Calculated properties

Q: What does DFT (r2SCAN) give for ScW2C3 (C2/m)?
A: The volume of the conventional unit cell is 258.0 Å³, the number of formula units Z is 4 and the volume per atom is 10.75 Å³.

Q: What does DFT (LDA) give for Cu (I4/mmm)?
A: The volume of the conventional unit cell (2 atoms) is 21.76 Å³.

Q: What does DFT-PBEsol give for SiSe2 (Fd-3m)?
A: The volume of the conventional unit cell (Z = 8) is 1195 Å³.

Task: estimate the DFT (r2SCAN) result for Hf4O (R-3).
Answer: volume of the conventional unit cell (hexagonal axes, Z = 9) 819.0 Å³ and volume per atom 18.20 Å³

Task: estimate the PET-OMAD-S (machine-learned potential) result for BaSrAu3 (Amm2).
Answer: volume of the conventional unit cell (20 atoms) 558.6 Å³

Task: estimate the DFT (LDA) result for 1T-ZrSe2.
Answer: volume of the conventional unit cell (Z = 1) 69.90 Å³

Task: estimate the MACE-MPA-0 (machine-learned potential) result for Sb2S5 (C2/c).
Answer: volume of the conventional unit cell 759.3 Å³ and number of formula units Z 4

Q: What does DFT (r2SCAN) give for ScMoN2 (P63/mmc)?
A: The volume of the conventional unit cell is 83.52 Å³ and the number of atoms in the cell is 8.